Calculated properties

Cu7Au3Al4 (C2/m)
functional: DFT-r2SCAN
permittivity at 633 nm (ε1): -5.9
permittivity at 633 nm (ε2): 9.2

Ho$_{5}$Ir$_{3}$ (P6$_{3}$/mcm, #193)
functional: DFT-r2SCAN
permittivity at 633 nm (ε1): -3.9
permittivity at 633 nm (ε2): 23

MnAlP (Pnma, #62)
functional: DFT-r2SCAN
permittivity at 633 nm (ε1): 13
permittivity at 633 nm (ε2): 26

CaY3Pt4 (I4/mmm)
functional: DFT-r2SCAN
permittivity at 633 nm (ε1): -7.0
permittivity at 633 nm (ε2): 13

Sc3HfIr2 (Pmc21)
functional: DFT-r2SCAN
permittivity at 633 nm (ε1): 3.5
permittivity at 633 nm (ε2): 19

Pd$_{6}$Au$_{5}$Al (Immm, #71)
functional: DFT-r2SCAN
permittivity at 633 nm (ε1): -8.6
permittivity at 633 nm (ε2): 18

ZrTiCr4 (F-43m)
functional: DFT-r2SCAN
permittivity at 633 nm (ε1): 0.03
permittivity at 633 nm (ε2): 33

SrZnSn3 (I4mm)
functional: DFT-r2SCAN
permittivity at 633 nm (ε1): 3.9
permittivity at 633 nm (ε2): 25

TiCu$_{5}$Au$_{6}$ (Immm, #71)
functional: DFT-r2SCAN
permittivity at 633 nm (ε1): -16
permittivity at 633 nm (ε2): 31

vanadium (V) (Pm$\bar{3}$n, #223)
functional: DFT-r2SCAN
permittivity at 633 nm (ε1): -2.7
permittivity at 633 nm (ε2): 30

IrPd3B2 (C2/m)
functional: DFT-r2SCAN
permittivity at 633 nm (ε1): -0.96
permittivity at 633 nm (ε2): 19

BaMgSn$_{3}$ (I4mm, #107)
functional: DFT-r2SCAN
permittivity at 633 nm (ε1): 2.3
permittivity at 633 nm (ε2): 18

Pt2InSb (P-6m2)
functional: DFT-r2SCAN
permittivity at 633 nm (ε1): -6.4
permittivity at 633 nm (ε2): 14

LaAu5Zn (I-4m2)
functional: DFT-r2SCAN
permittivity at 633 nm (ε1): -8.6
permittivity at 633 nm (ε2): 20

intermetallic La6RuIrPt2 (R3, No. 146)
functional: DFT-r2SCAN
permittivity at 633 nm (ε1): 0.76
permittivity at 633 nm (ε2): 17

La2NiAl10 (I4/mmm)
functional: DFT-r2SCAN
permittivity at 633 nm (ε1): -3.2
permittivity at 633 nm (ε2): 29

CaPt$_{2}$Zn$_{3}$ (P6/mmm, #191)
functional: DFT-r2SCAN
permittivity at 633 nm (ε1): -13
permittivity at 633 nm (ε2): 7.3

Y$_{6}$BiAs$_{3}$Se$_{2}$ (C2/m, #12)
functional: r²SCAN+rVV10
permittivity at 633 nm (ε1): 6.4
permittivity at 633 nm (ε2): 4.8

Hf$_{2}$Zr$_{3}$Al (Pmc2$_{1}$, #26)
functional: DFT-r2SCAN
permittivity at 633 nm (ε1): -0.63
permittivity at 633 nm (ε2): 26

Ti$_{5}$Si$_{2}$Bi$_{2}$ (Cmce, #64)
functional: DFT-r2SCAN
permittivity at 633 nm (ε1): 3.6
permittivity at 633 nm (ε2): 16

Rh4SiB (C2/c)
functional: DFT-r2SCAN
permittivity at 633 nm (ε1): -8.0
permittivity at 633 nm (ε2): 19

Heusler LuPd$_{2}$Sn
functional: DFT-r2SCAN
permittivity at 633 nm (ε1): -7.8
permittivity at 633 nm (ε2): 17

L12 TiZn$_{3}$ (Pm$\bar{3}$m, #221)
functional: DFT-r2SCAN
permittivity at 633 nm (ε1): -4.3
permittivity at 633 nm (ε2): 12

Sc$_{3}$PtGa$_{2}$Al$_{3}$ (P$\bar{6}$2m, #189)
functional: DFT-r2SCAN
permittivity at 633 nm (ε1): 7.2
permittivity at 633 nm (ε2): 26